Computed values

monoclinic Ga8TeSe5S2 [#6], neutral point defect V_{S} (site 2 of 2), relative to the pure elements, supercell of 32 atoms | HSE06+D3(BJ) (remark: doubtful: it includes the strain energy of another functional's geometry) | energy of formation 3.8 eV
hexagonal CsRbLa2O4 [#187], +3% (0001) biaxial strain | r2SCAN+D3(BJ) | strain energy per atom 21.16 meV/atom | mean in-plane stress σ∥ (positive = tensile) 5.398 GPa
TaFeCoAl [F-43m] | r²SCAN | reflectivity for light of wavelength 450 nm 53 % | reflectivity for light of wavelength 550 nm 48 % | reflectivity for light of wavelength 633 nm 46 % | reflectivity for light of wavelength 650 nm 45 %
Mg2InSbN4 [Pmn21] | r²SCAN | centroid of the Mg-projected phonon DOS 329 cm^-1 | centroid of the In-projected phonon DOS 158 cm^-1 | centroid of the Sb-projected phonon DOS 210 cm^-1 | centroid of the N-projected phonon DOS 525 cm^-1
rhombohedral Sn4Sb3 [#166] | r2SCAN+rVV10 | theoretical band gap 0.0 eV
cubic SrGeF6 [#225] | r²SCAN | formation energy relative to the convex hull 33 meV/atom | cohesive energy Ec 4.67 eV/atom | ρ_calc 3.06 g/cm³
Cd3Zn2Se2Te3 [Imm2] | PET-OMat-S (machine-learned potential) | Voigt–Reuss–Hill shear modulus 16.95 GPa | aggregate Young's modulus Y (VRH) 44.69 GPa | polycrystalline Poisson's ratio ν (Hill average) 0.318 | longitudinal acoustic velocity (polycrystalline average) 3.422 km s⁻¹ | polycrystalline shear wave velocity 1.767 km s⁻¹ | Debye temperature from elastic wave velocities 187.8 K
monoclinic C12H10CdN2O8 [#13] | HSE | theoretical Eg^dir 3.53 eV | theoretical fundamental gap including spin–orbit effects 3.53 eV
RbNb2PS10 [Pc], at 300 K | r²SCAN | 100 × F_cubic/F_harmonic at classical thermal displacements 16 | percentage contribution of four-phonon processes to the scattering of heat-carrying phonons 20 | off-diagonal contribution to lattice thermal conductivity in percent 35
orthorhombic La3CoO7 [#63] | r2SCAN+U | magnetic moment 0.2 μB per atom
cubic BiIrS [#198], neutral point defect V_{S}, S-rich limit | r²SCAN | formation energy without structural relaxation 3.77 eV | total moment difference (final − initial) 0.0 Bohr magnetons
amorphous Ge30As28Si12Se30 | r2SCAN+rVV10 (remark: a learned potential made the glass; this method failed its lab check; its conductivities tend to be low) | Allen-Feldman thermal conductivity at room temperature 0.198 W/m-K | α(300 K) 0.132 mm²/s